Sr2Ir2Zn3 (space group C2/m, monoclinic) by r2SCAN → spectral width of the hyperbolic regime 0.00 eV, interband ε2 averaged over 800–2500 nm 38
Sc2MgIn2 (space group P4/mbm, tetragonal) by r2SCAN → spectral width of the hyperbolic regime 0.00 eV, interband ε2 averaged over 800–2500 nm 34
Ca3Hf2NbN6 (space group C2/m, monoclinic) by r2SCAN → spectral width of the hyperbolic regime 0.00 eV, interband ε2 averaged over 800–2500 nm 0.83
Mg5Rh4Ir (space group P4/mmm, tetragonal) by r2SCAN → spectral width of the hyperbolic regime 0.00 eV, interband ε2 averaged over 800–2500 nm 14
Li2RhH4 (space group I4/mmm, tetragonal) by r2SCAN → spectral width of the hyperbolic regime 1.27 eV, interband ε2 averaged over 800–2500 nm 0.16
HfTi2Mo (space group P4/mmm) by r2SCAN → spectral width of the hyperbolic regime 0.00 eV, interband ε2 averaged over 800–2500 nm 37
Ca2Zn7Ga (space group P-4m2, tetragonal) by r2SCAN → spectral width of the hyperbolic regime 0.00 eV, interband ε2 averaged over 800–2500 nm 30
Y2AuSe (space group Cmcm) by r2SCAN → spectral width of the hyperbolic regime 0.00 eV, interband ε2 averaged over 800–2500 nm 25